Simulation summary

We ran DFT (r2SCAN) on RhSnF6 (space group P-1, no. 2) and found that its m(Rh) is 0.71 μ_B.
We ran DFT (r2SCAN) on TbTl3 (space group Pm-3m, no. 221) and found that its distance between the nearest terbium and thallium atoms is 3.34 Å.
We ran DFT (r2SCAN) on NaBi3O4Br2 (space group Amm2, no. 38) and found that its distance between the nearest bismuth and oxygen atoms is 2.22 Å, its distance between the nearest sodium and oxygen atoms is 2.38 Å and its distance between the nearest sodium and bromine atoms is 3.36 Å.
When SiS (space group Cmcm, no. 63) is calculated with hybrid DFT (HSE06), the theoretical smallest direct band-gap energy E_g,dir is 0.79 eV.